First-principles data

Crystal, Symmetry, Theory, Bulk modulus [GPa], lab value
Mo4Na5O16Y, "I41/a, tetragonal", DFT (r2SCAN), 56, -
As2Fr4Zn, "R-3m, rhombohedral", DFT-PBEsol, 13, -
NbPtTa3, "Cm, monoclinic", PET-OMat-S (machine-learned potential), 202, -
Nb5Ta6, "C2/m, monoclinic", DFT (r2SCAN), 190, -
CCr2Ru, "R3m, rhombohedral", DFT (r2SCAN), 226, -
Al2CoDy, "Cmcm, orthorhombic", PET-OMat-S (machine-learned potential), 88, -
clinoenstatite (MgO3Si), "P21/c, monoclinic", DFT (r2SCAN), 116, bulk modulus = 111 GPa (clinoenstatite P21/c)
Ga2Nb3, "P4/mbm, tetragonal", r2SCAN+rVV10, 183, -
Ag2IrY3, "P-3m1, trigonal", DFT (r2SCAN), 92, -
CrMnV6, "Amm2, orthorhombic", DFT (r2SCAN), 97, -
La2Co2O3Se2, I4/mmm, DFT (r2SCAN), 90, -
Al4Ir3Pt, "P4/mmm, tetragonal", DFT (r2SCAN), 236, -